compound  space group  theory  calculated band gap [eV]
BaInSnH  P3m1  HSE06  0.89